Computed values

At the PBEsol level, the point defect V_Ru^{0} (next to 6 Ru, 6 Ti and 2 Zn) in Ti5Ru6Zn (space group Immm) (periodic cell with 24 atoms) shows a density of states within about 0.4 eV of the Fermi energy of 0.514 states/eV per atom.
At the vdW-DF2 level, Mg2HgBN3 (space group I4/mmm) shows a density of states within about 0.4 eV of the Fermi energy of 0.185 states/eV per atom.